First-principles data

r2SCAN predicts that titanium platinum silicide (TiPtSi) (space group F4̄3m) has an E_coh with spin-orbit coupling of 5.87 eV/atom.

r2SCAN predicts that the Cr-Mn-Pt compound CrMn₃Pt₁₂ (space group P4/mmm) has an electric field gradient V_zz at Cr of 2.01 ×10²¹ V/m², a η of the EFG at Cr of 0.00, an unsigned quadrupole coupling constant (QCC) of Cr of 7.30 MHz and a Cr NQR frequency ν_NQR (highest line) of 3.65 MHz.

r²SCAN+D3(BJ)-ATM gives ordered IrPTe₀.₇₅S₀.₂₅ (space group R3) an E_f of -0.63 eV/atom.

r2SCAN predicts that V₄SnC₂As (space group P6̄m2) has an ε_2 at 3 eV excluding the intraband (Drude) term of 14 and an ε_2 at 5 eV excluding the intraband (Drude) term of 16.

HISS gives the (100) face of tantalum molybdenum oxide (TaMoO₄) (space group I4₁md) (6.9 Å film) a surface electron affinity of 4.90 eV.

RPBE predicts that the (001) surface of Dy5BS4 (space group I4/m) has a nitrogen adsorption energy calculated with the RPBE functional of -1.43 eV.

r²SCAN with HSE06 band edges gives AlP(001) covered by HfPd₃ (remark: this method failed its lab check) an electron Schottky barrier of 0.81 eV and a hole Schottky barrier of 1.45 eV.

r²SCAN + spin-orbit coupling gives CdSnAsP (space group Cc) (remark: The undoped crystal's own electrons and holes change the coefficient by 10 μV/K or more up to 10¹⁸ per cm³ at 600 K and up to 10¹⁹ at 900 K, and the second set's often at heavier doping and lower temperature too. Those values, of which some even have their sign reversed, hang on the gap, and on giving electrons and holes the same relaxation time. r2SCAN usually makes a gap too narrow. HSE06 gives these bands a gap of 0.74 eV) an intrinsic thermopower along the most conductive direction at 300 K of -418 μV K⁻¹, an intrinsic thermopower along the most conductive direction at 600 K of -233 μV K⁻¹, an intrinsic thermopower along the most conductive direction at 900 K of -149 μV K⁻¹, an undoped Seebeck coefficient along the second-best conducting direction at 300 K of -530 μV K⁻¹, an undoped Seebeck coefficient along the second-best conducting direction at 600 K of -254 μV K⁻¹ and an undoped Seebeck coefficient along the second-best conducting direction at 900 K of -161 μV K⁻¹.

r²SCAN+rVV10 predicts that Rb2KGaAs2 (space group Ibam) has a mean Bader charge on rubidium atoms of 0.73 e, a mean Bader charge on potassium atoms of 0.71 e, a mean Bader charge on gallium atoms of 0.59 e and a mean Bader charge on arsenic atoms of -1.38 e.

r2SCAN gives titanium copper nitride (Ti₃CuN) (space group Cmcm) a Fermi-level DOS projected onto Ti 3d orbitals (per eV per Ti atom) of 1.01, a Fermi-level DOS projected onto Cu 3d orbitals (per eV per Cu atom) of 0.21 and a Fermi-level DOS projected onto N 2p orbitals (per eV per N atom) of 0.038.

HSE06 predicts that ilmenite-type cobalt titanium trioxide has a theoretical minimum vertical gap between the valence and conduction bands of 3.69 eV.

r²SCAN+rVV10 gives Ba₂PdF₆(100) with a V₈N(110) overlayer, coincidence cell 2 (remark: this method failed a lab check: work of separation) a work of interfacial separation of 2.19 J m-2.

HSE06 gives a neutral antimony-site vacancy (next to 3 Al and 1 Ga) in gallium aluminum antimonide (Ga₄Al₃Sb₇) (space group R3) (28-atom cell, from the pure elements) (remark: doubtful: it includes the strain energy of another functional's geometry) a formation energy E_f of 3.94 eV.

HSE06 predicts that B₃AlNAs₃ (space group P3m1) has a lowest q = 0 optical phonon frequency ν_opt (minus sign if imaginary) of -267.3 cm^-1.

r2SCAN predicts that an oxygen–hydrogen defect pair (Oᵢ–Hᵢ) in zinc-blende Si₀.₅Ge₀.₅ (space group F4̄3m) (an ordered alloy) has a metastable ε(+/0) − E_v of 0.53 eV and a metastable ε(0/−) − E_v of 0.24 eV.

r²SCAN with HSE06 band edges gives a titanium-on-aluminum antisite defect in aluminum titanium oxide (Al₄TiO₈) (space group C2/m) (site 4i at 0.24 0 0.63, in the growth that favours it most) (remark: further charges may be stable; Its formation energy is below zero at every Fermi level, so either the crystal takes up this defect in bulk, or a competing phase that would limit it isn't listed) an energy of formation for net charge +1 with the electron chemical potential at the VBM of -3.48 eV.